Simulation summary

PBEsol+DMFT run on vanadium hafnium tantalum carbide (VHfTaC3) (P3m1, #156), neutral Ta-on-vanadium antisite defect, 24 atoms/cell finished: maximum long-time d-shell magnetic moment in the paramagnetic phase = 0.201 μB, largest equal-time local magnetic moment of any d shell = 1.766 μB
PBEsol+DMFT run on Pd-Co-Pt-Ni compound Pd2Co3Pt2Ni (I-4m2, #119) finished: maximum long-time d-shell magnetic moment in the paramagnetic phase = 1.777 μB, largest equal-time local magnetic moment of any d shell = 1.967 μB